{"compound": "niobium(V) oxytriiodide", "space_group": "C2", "method": "r²SCAN and r²SCAN+rVV10", "remark": "signs depend on the cell's orientation", "linear EO (Pockels) coefficient r63 [pm/V]": -0.39, "linear EO (Pockels) coefficient r41 [pm/V]": -0.14}
{"compound": "Zr3O3N2", "space_group": "Cm", "method": "DFT-r2SCAN", "remark": "signs depend on the cell's orientation", "linear EO (Pockels) coefficient r42 [pm/V]": 0.71, "linear EO (Pockels) coefficient r51 [pm/V]": 0.36, "linear EO (Pockels) coefficient r13 [pm/V]": 0.29, "linear EO (Pockels) coefficient r33 [pm/V]": -0.04}
{"compound": "ZnIn2Te3Se", "space_group": "P1", "method": "r²SCAN and r²SCAN+rVV10", "remark": "signs depend on the cell's orientation", "linear EO (Pockels) coefficient r63 [pm/V]": 5.53, "linear EO (Pockels) coefficient r52 [pm/V]": 5.03, "linear EO (Pockels) coefficient r41 [pm/V]": 4.89, "linear EO (Pockels) coefficient r13 [pm/V]": -1.05, "linear EO (Pockels) coefficient r53 [pm/V]": -0.86, "linear EO (Pockels) coefficient r51 [pm/V]": -0.67}
{"compound": "Zn3InAlSe6", "space_group": "R3", "method": "r²SCAN and r²SCAN+rVV10", "remark": "signs depend on the cell's orientation", "linear EO (Pockels) coefficient r33 [pm/V]": -3.03, "linear EO (Pockels) coefficient r13 [pm/V]": 1.40, "linear EO (Pockels) coefficient r51 [pm/V]": 1.31, "linear EO (Pockels) coefficient r22 [pm/V]": 0.34, "linear EO (Pockels) coefficient r41 [pm/V]": 0.18, "linear EO (Pockels) coefficient r11 [pm/V]": 0.01}
{"compound": "SiSeS", "space_group": "Ima2", "method": "r²SCAN and r²SCAN+rVV10", "remark": "signs depend on the cell's orientation", "linear EO (Pockels) coefficient r33 [pm/V]": 0.52, "linear EO (Pockels) coefficient r23 [pm/V]": 0.49, "linear EO (Pockels) coefficient r42 [pm/V]": 0.27, "linear EO (Pockels) coefficient r13 [pm/V]": 0.10, "linear EO (Pockels) coefficient r51 [pm/V]": 0.07}
{"compound": "LaInTeO6", "space_group": "P312", "method": "DFT-r2SCAN", "remark": "signs depend on the cell's orientation", "linear EO (Pockels) coefficient r22 [pm/V]": 1.51, "linear EO (Pockels) coefficient r41 [pm/V]": 0.47}
{"compound": "langasite-type barium tantalum gallium silicate", "method": "DFT-r2SCAN", "remark": "signs depend on the cell's orientation", "linear EO (Pockels) coefficient r11 [pm/V]": 1.00, "linear EO (Pockels) coefficient r41 [pm/V]": 0.35}
{"compound": "BaAu2GeSe3S", "space_group": "P1", "method": "r²SCAN and r²SCAN+rVV10", "remark": "signs depend on the cell's orientation", "linear EO (Pockels) coefficient r63 [pm/V]": 0.90, "linear EO (Pockels) coefficient r22 [pm/V]": 0.82, "linear EO (Pockels) coefficient r42 [pm/V]": -0.80, "linear EO (Pockels) coefficient r43 [pm/V]": 0.70, "linear EO (Pockels) coefficient r32 [pm/V]": 0.63, "linear EO (Pockels) coefficient r11 [pm/V]": 0.61}
{"compound": "TaSeO5", "space_group": "P1", "method": "DFT-r2SCAN", "remark": "signs depend on the cell's orientation", "linear EO (Pockels) coefficient r52 [pm/V]": -0.42, "linear EO (Pockels) coefficient r61 [pm/V]": -0.40, "linear EO (Pockels) coefficient r21 [pm/V]": 0.23, "linear EO (Pockels) coefficient r31 [pm/V]": 0.18, "linear EO (Pockels) coefficient r32 [pm/V]": -0.15, "linear EO (Pockels) coefficient r13 [pm/V]": -0.09}